DFT results

compound, symmetry, theory, result
TiMoC, P3m1, r2SCAN, unit cell volume (Z = 1) 37.62 Å³
B1 gallium mononitride, -, PBEsol, unit cell volume (8 atoms) 75.29 Å³
MgLu₂O₄, Imma, PET-OMAD-S (machine-learned potential), unit cell volume (28 atoms) 364.6 Å³
Mg₅O₄(O₂), I4/mmm, r2SCAN, unit cell volume 212.7 Å³; number of formula units Z 2